{"compound": "Pu₂RbO₇", "space_group": "No. 74", "method": "r2SCAN", "minimum Pu–O interatomic distance [angstrom]": 1.80, "minimum Rb–O interatomic distance [angstrom]": 3.17}
{"compound": "Zn₂Cu₂MgSr", "space_group": "No. 164", "method": "HSE06", "remark": "without LO-TO splitting", "highest optical phonon frequency at Γ [cm-1]": 238}
{"compound": "MoW₂Ta₂", "space_group": "No. 12", "method": "r2SCAN+SOC", "formation enthalpy [eV atom⁻¹]": -0.09}
{"compound": "SnAlPd₂", "space_group": "No. 123", "method": "r2SCAN", "total DOS at the Fermi energy calculated with SOC [per eV per atom]": 0.25}
{"compound": "SmBi2O4Cl", "space_group": "P4/mmm", "method": "r2SCAN shifted to the HSE06 gap", "ordinary refractive index at 589 nm": 2.34, "refractive index along the c axis at 589 nm": 2.25}
{"compound": "Ca2Ni3PdP4", "space_group": "P-4m2", "method": "r2SCAN", "V/N [Å3/atom]": 15.0}
{"compound": "Rh₂BaGe₄S₆", "space_group": "No. 61", "system": "small electron polaron", "method": "r2SCAN", "remark": "no self-trapped carrier was found", "EST [eV]": 0.00}
{"compound": "Sr₃B₂Se₆", "space_group": "No. 15", "system": "T/K = 600", "method": "r2SCAN+rVV10", "κ_lat [W/m·K]": 0.69, "lattice thermal conductivity κl in the absence of isotopic disorder [W/m·K]": 0.69, "κL at 100 nm grain size [W/m·K]": 0.62, "phonon thermal diffusivity Dph [mm²/s]": 0.45, "constant-volume heat capacity [MJ/(m³ K)]": 1.53, "heat-capacity-weighted relative anharmonic linewidth (% of phonon frequency)": 5.5}
{"compound": "Po₂Te₃(11-20) slab", "space_group": "No. 152", "method": "r2SCAN+rVV10", "surface formation energy [J/m^2]": 0.32}
{"compound": "Au₂AgPd", "space_group": "No. 225", "method": "r2SCAN", "total DOS at the Fermi energy calculated with SOC [per eV per atom]": 0.29}
{"compound": "C₁₃H₁₃OP", "space_group": "No. 7", "method": "r2SCAN+rVV10", "energy above the convex hull [meV/atom]": 141, "cohesive energy [eV atom⁻¹]": 5.01, "calculated density [g/cm³]": 1.37}
{"compound": "C₁₂H₁₄N₄NiO₆", "space_group": "No. 2", "method": "r2SCAN+rVV10", "Vzz at the Ni nucleus [×10²¹ V/m²]": -4.17, "EFG asymmetry parameter η at the Ni site": 0.32, "Ni quadrupolar coupling magnitude [MHz]": 16.4, "highest zero-field quadrupole resonance frequency of the Ni nuclei [MHz]": 8.31}
{"compound": "Pm-3m LaAlO3(110) on I-43d Bi4Si3O12(110)", "method": "r2SCAN+rVV10 with HSE06 band edges", "Ev(film) - Ev(substrate) [eV]": 0.23}
{"compound": "CoPtZn2", "space_group": "Fm-3m", "system": "(110) surface, 8.3 Å film", "method": "HSE03", "calculated energy band gap [eV]": 0.00}
{"compound": "Mn₂CP₂O₂", "space_group": "No. 12", "method": "PBEsol+DMFT", "largest screened d-shell local moment in the paramagnetic phase [μB]": 4.273, "largest instantaneous d-shell magnetic moment [μB]": 4.369}
{"compound": "SnZnMg₂", "space_group": "No. 123", "method": "r2SCAN", "CIELAB lightness L*": 90, "CIELAB a*": -4, "b* value": -3, "C*ab": 5}